Calculated properties

Compound; Space group; Method; Cell volume V (14 atoms) [Å³]
Ge2SnTe3S; Cm; PET-OMAD-S (machine-learned potential); 386.0